formula & symmetry & case & method & remark & result \\
\hline
Ti3Pb2O8 & C2/m, monoclinic & bismuth incorporated on the lead sublattice (Bi_Pb) & r2SCAN+rVV10 with HSE06 band edges & further charges may be stable & unpaired electrons (charge +1) 0.00; unpaired electrons (charge 0) 1; unpaired electrons (charge -1) 0.00 \\
Cu2TiSe3 & C2/m & Ti on Cu's site, site 4i at 0.04 0 0.16 & r2SCAN with HSE06 band edges & further charges may be stable & unpaired electrons (charge +3) 0.00; unpaired electrons (charge +2) 1; unpaired electrons (charge +1) 2; unpaired electrons (charge 0) 3 \\
orthorhombic Bi2SiO5 & Cmc21, orthorhombic & chlorine incorporated on the oxygen sublattice (Cl_O), site multiplicity 8, Wyckoff letter b, coordinates 0.25, 0.49, 0.22 & r2SCAN with HSE06 band edges & further charges may be stable & unpaired electrons (charge +1) 0.00; unpaired electrons (charge 0) 1 \\
wurtzite-derived Mg2SbN3 & - & silicon incorporated on the antimony sublattice (Si_Sb) & r2SCAN with HSE06 band edges & - & unpaired electrons (charge +2) 1; unpaired electrons (charge +1) 0.00; unpaired electrons (charge 0) 1; unpaired electrons (charge -1) 0.00 \\
B-Ta2O5 & C2/c & interstitial Na & r2SCAN with HSE06 band edges & further charges may be stable & unpaired electrons (charge +1) 0.00; unpaired electrons (charge 0) 1 \\
ScAl7N8 & Cm & Al vacancy, site 2a at 0.51 0 0.01 & r2SCAN with HSE06 band edges & further charges may be stable & unpaired electrons (charge +3) 0.00; unpaired electrons (charge +2) 1; unpaired electrons (charge 0) 1; unpaired electrons (charge -1) 2; unpaired electrons (charge -2) 1; unpaired electrons (charge -3) 0.00 \\
Al3InP4 & P-43m, cubic & nickel incorporated on the indium sublattice (Ni_In) & r2SCAN with HSE06 band edges & - & unpaired electrons (charge +1) 2; unpaired electrons (charge 0) 3; unpaired electrons (charge -1) 2; unpaired electrons (charge -2) 1 \\
MgGeAs2 & I-42d & As on Ge's site & r2SCAN with HSE06 band edges & - & unpaired electrons (charge +1) 0.00; unpaired electrons (charge 0) 1; unpaired electrons (charge -1) 0.00 \\
ScInO3 & R-3 & interstitial O & r2SCAN with HSE06 band edges & - & unpaired electrons (charge +2) 2; unpaired electrons (charge +1) 1; unpaired electrons (charge 0) 0.00; unpaired electrons (charge -2) 0.00 \\
MgCu2SiS4 & I-42m, tetragonal & missing magnesium atom (v_Mg) & r2SCAN with HSE06 band edges & - & unpaired electrons (charge -1) 1; unpaired electrons (charge -2) 0.00 \\
monoclinic Al2Y4O9 & - & missing yttrium atom (v_Y), Wyckoff position 4e at (0.34, 0.13, 0.94) & r2SCAN with HSE06 band edges & further charges may be stable & unpaired electrons (charge +2) 1; unpaired electrons (charge +1) 0.00; unpaired electrons (charge -2) 1; unpaired electrons (charge -3) 0.00 \\
ZnSr2P2 & Ibam, orthorhombic & phosphorus-on-zinc antisite (P_Zn) & r2SCAN+rVV10 with HSE06 band edges & further charges may be stable & unpaired electrons (charge +3) 0.00; unpaired electrons (charge +1) 0.00; unpaired electrons (charge 0) 1; unpaired electrons (charge -1) 0.00 \\
SiSeS & C2/m, monoclinic & phosphorus incorporated on the silicon sublattice (P_Si) & r2SCAN+rVV10 with HSE06 band edges & - & unpaired electrons (charge +1) 0.00; unpaired electrons (charge 0) 1; unpaired electrons (charge -1) 0.00 \\
Nb2ZrZnO8 & P2, monoclinic & missing zinc atom (v_Zn) & r2SCAN with HSE06 band edges & - & unpaired electrons (charge +3) 1; unpaired electrons (charge +2) 0.00; unpaired electrons (charge -2) 0.00 \\
HfSe3 & P21/m, monoclinic & missing hafnium atom (v_Hf) & r2SCAN+rVV10 with HSE06 band edges & - & unpaired electrons (charge 0) 0.00; unpaired electrons (charge -1) 1; unpaired electrons (charge -2) 0.00 \\
AlMg2AgSe4 & I-42m, tetragonal & lithium incorporated on the magnesium sublattice (Li_Mg) & r2SCAN+rVV10 with HSE06 band edges & further charges may be stable & unpaired electrons (charge 0) 1; unpaired electrons (charge -1) 0.00 \\
TiSr6O8 & Fm-3m, cubic & lanthanum incorporated on the strontium sublattice (La_Sr) & r2SCAN with HSE06 band edges & further charges may be stable; Its formation energy is below zero at every Fermi level, so either the crystal takes up this defect in bulk, or a competing phase that would limit it isn't listed & unpaired electrons (charge +1) 0.00; unpaired electrons (charge 0) 1 \\
anti-K2NiF4-type Ca4Sb2O & - & antimony-on-oxygen antisite (Sb_O) & r2SCAN+rVV10 with HSE06 band edges & further charges may be stable & unpaired electrons (charge +3) 0.00; unpaired electrons (charge +2) 1; unpaired electrons (charge -1) 0.00 \\
InMgCuTe3 & Cm, monoclinic & tin incorporated on the indium sublattice (Sn_In) & r2SCAN+rVV10 with HSE06 band edges & - & unpaired electrons (charge +1) 0.00; unpaired electrons (charge 0) 1; unpaired electrons (charge -1) 0.00 \\
Bi2Sr2O2Se3 & C2/m, monoclinic & missing bismuth atom (v_Bi) & r2SCAN with HSE06 band edges & further charges may be stable & unpaired electrons (charge +1) 0.00; unpaired electrons (charge -2) 1; unpaired electrons (charge -3) 0.00 \\
Sn7Ti3O20 & Cmmm, orthorhombic & antimony incorporated on the tin sublattice (Sb_Sn), Wyckoff position 4l (0, 0.5, 0.1) & r2SCAN with HSE06 band edges & - & unpaired electrons (charge +1) 0.00; unpaired electrons (charge 0) 1; unpaired electrons (charge -1) 0.00 \\
InAlO3 & P63/mmc & interstitial O & r2SCAN with HSE06 band edges & further charges may be stable & unpaired electrons (charge 0) 0.00; unpaired electrons (charge -1) 1; unpaired electrons (charge -2) 0.00 \\
Mo2Se3S & P3m1 & interstitial Se & r2SCAN+rVV10 with HSE06 band edges & - & unpaired electrons (charge +1) 1; unpaired electrons (charge 0) 0.00; unpaired electrons (charge -2) 0.00 \\
Al4InSb5 & Imm2, orthorhombic & antimony-on-indium antisite (Sb_In) & r2SCAN+rVV10 with HSE06 band edges & - & unpaired electrons (charge +2) 0.00; unpaired electrons (charge +1) 1; unpaired electrons (charge 0) 0.00; unpaired electrons (charge -1) 1; unpaired electrons (charge -2) 0.00 \\